Calculated properties

With PET-OMAD-S (machine-learned potential), we obtain for Ag₂Ba₃Zn₄ in No. 12 a conventional cell volume (Z = 2) of 495.3 Å³ and a volume per atom of 27.52 Å³.
Calculations on KMgSb in P4/nmm with AM05 yield a conventional cell volume (Z = 2) of 191.1 Å³.
With SevenNet-0 (machine-learned potential), we obtain for Si₃Sn in No. 156 a conventional cell volume of 94.23 Å³ and a number of formula units Z of 1.
With r²SCAN+rVV10, we obtain for HfI₃ in No. 193 a conventional cell volume (Z = 2) of 296.7 Å³ and a volume per atom of 37.09 Å³.
Calculations on AtBiCa₂ in No. 166 with r²SCAN+rVV10 yield a conventional cell volume (hexagonal axes) of 436.3 Å³ and a number of formula units Z of 3.
With r²SCAN, we obtain for CuLaO₃ in No. 167 a conventional cell volume (hexagonal axes) of 343.4 Å³ and a number of atoms in the cell of 30.
With GGA-PBEsol, we obtain for C14 Mg₂Y a conventional cell volume of 304.0 Å³, a number of formula units Z of 4 and a volume per atom of 25.34 Å³.
Calculations on CaCuO₆RuSr in No. 146 with r²SCAN (remark: doubtful) yield a conventional cell volume (hexagonal axes) of 348.9 Å³, a number of atoms in the cell of 30 and a volume per atom of 11.63 Å³.
With r²SCAN+rVV10, we obtain for C54 Ge₂Ti a conventional cell volume (24 atoms) of 376.3 Å³ and a volume per atom of 15.68 Å³.
Calculations on AuP₂ in No. 14 with r²SCAN yield a conventional cell volume (Z = 4) of 229.8 Å³ and a volume per atom of 19.15 Å³.
Calculations on Ag₂Br₆Te in No. 14 with r²SCAN+rVV10 yield a conventional cell volume of 498.8 Å³ and a number of formula units Z of 2.
With GFN1-xTB (tight binding), we obtain for SiGe in Pmma a conventional cell volume of 92.40 Å³ and a number of formula units Z of 2.